W3P2Se6F6 (P321, No. 150)
functional: r2SCAN+rVV10
unit cell volume (Z = 1): 355.5 Å³

Y2IrSi2 (P4/mbm, No. 127)
functional: r2SCAN+rVV10
unit cell volume: 187.9 Å³
number of formula units Z: 2

MnCo2Ni3 (C2/m, No. 12)
functional: DFT (PBEsol)
unit cell volume: 128.7 Å³
number of formula units Z: 2
volume per atom: 10.73 Å³

Cu6IrO8 (C2/m, No. 12)
functional: DFT (r2SCAN)
unit cell volume (Z = 2): 316.2 Å³

Mg3Sb2 (C2/m, No. 12)
functional: DFT (PBEsol)
unit cell volume: 258.2 Å³
number of atoms in the cell: 10

Nb6Cr2Sn (Imm2)
functional: DFT (PBEsol)
unit cell volume (Z = 2): 295.8 Å³

RaSrI4 (R-3m)
functional: r2SCAN+rVV10
unit cell volume (hexagonal axes, Z = 3): 826.2 Å³

CaF2-type FeSi2
functional: PET-OMat-S (machine-learned potential)
unit cell volume (Z = 4): 157.6 Å³
volume per atom: 13.13 Å³

Ga6As2PSb3 (P31m, No. 157)
functional: DFT (r2SCAN)
unit cell volume (12 atoms): 303.6 Å³

Hf3Ga2 (P4/mbm, No. 127)
functional: DFT (r2SCAN)
unit cell volume: 191.3 Å³
number of atoms in the cell: 10
volume per atom: 19.13 Å³

InGa3As2Sb2 (Cm, No. 8)
functional: DFT (r2SCAN)
unit cell volume: 435.7 Å³
number of atoms in the cell: 16

In2PAs (P-4m2, No. 115)
functional: MACE-MPA-0 (machine-learned potential)
unit cell volume: 112.3 Å³
number of formula units Z: 1